According to LDA, Sn4AuNi in P4/mmm, #123 has a mean density of states in a window of roughly ±0.4 eV centred on EF of 0.437 states/eV per atom. According to mBEEF, Ga substituting for Al (Ga_{Al}) in Al4RhSrSi2 in P4/mmm, #123 (on 1 of 16 sublattice sites) has a mean density of states in a window of roughly ±0.4 eV centred on EF of 0.221 states/eV per atom. According to HSE06, a neutral Ru antisite on the vanadium site (Ru_{V}) in Ru3VSi2 in P4/mmm, #123 (calculated in a cell of 24 atoms) has a mean density of states in a window of roughly ±0.4 eV centred on EF of 0.195 states/eV per atom, a spin polarisation near the Fermi level of 7.96 %, a net μ_spin per cell of 1.804 μ_B and a max. atomic spin moment ms of 1.302 μ_B. According to r2SCAN+rVV10, RhAgTe4 in P2/m has a mean density of states in a window of roughly ±0.4 eV centred on EF of 0.351 states/eV per atom. According to PBEsol, Hf4CN2 in P1, #1 has a mean density of states in a window of roughly ±0.4 eV centred on EF of 0.281 states/eV per atom and an energy per atom referenced to the C2/m atomic arrangement of -33.16 meV/atom. According to r2SCAN, Mo6HfP4 in P-6m2, #187 (under 1.5 GPa pressure) has a mean density of states in a window of roughly ±0.4 eV centred on EF of 0.619 states/eV per atom. At the rev-vdW-DF2 level, Zn substituting for Nb (Zn_{Nb}) (6-fold site) in Nb3Si2 in P4/mbm, #127 (on 1 of 18 sublattice sites) shows a mean density of states in a window of roughly ±0.4 eV centred on EF of 0.527 states/eV per atom. According to HSE06, Al2VTi5C4 in P-3m1, #164 has a mean density of states in a window of roughly ±0.4 eV centred on EF of 0.226 states/eV per atom. At the rVV10 level, Ta2S in P4/nmm, #129 shows a mean density of states in a window of roughly ±0.4 eV centred on EF of 0.576 states/eV per atom. At the PBEsol level, a neutral Bi vacancy in InAu2Bi in Pm (24-atom cell) shows a mean density of states in a window of roughly ±0.4 eV centred on EF of 0.387 states/eV per atom. At the SOGGA level, tetragonal GeAs shows a mean density of states in a window of roughly ±0.4 eV centred on EF of 0.260 states/eV per atom. According to PBEsol, TiW5PtAl in Pmm2 has a mean density of states in a window of roughly ±0.4 eV centred on EF of 0.875 states/eV per atom, a Voigt–Reuss–Hill shear modulus of 112.9 GPa, a Young's modulus (Voigt–Reuss–Hill average) of 296.8 GPa, an ω_max(Γ) of the simulation cell of 349.1 1/cm, a VRH Poisson's ratio of 0.315 and a longitudinal wave velocity of the polycrystalline aggregate of 5.095 km/s. At the LDA level, MnPb2 in I4/mcm (on the lattice of MnSn2) shows a mean density of states in a window of roughly ±0.4 eV centred on EF of 0.800 states/eV per atom, a spin polarisation near the Fermi level of -23.67 % and a max. atomic spin moment ms of 2.789 μ_B. At the HSE06 level, Al3Co3WTi in P-4m2, #115 shows a mean density of states in a window of roughly ±0.4 eV centred on EF of 0.258 states/eV per atom, a spin polarisation near the Fermi level of -17.77 % and a max. atomic spin moment ms of 2.142 μ_B. At the r2SCAN+D3(BJ) level, ordered Zr0.75Ti0.25Se0.5Te1.5 in P2/m, #10 (biaxial ε∥ = +1%, (001) plane) shows a mean density of states in a window of roughly ±0.4 eV centred on EF of 0.298 states/eV per atom, a strain energy of 1.183 meV/atom and a mean biaxial stress (tension positive) of 0.672 GPa. According to WC, AgAu in R-3m, #166 has a mean density of states in a window of roughly ±0.4 eV centred on EF of 0.279 states/eV per atom.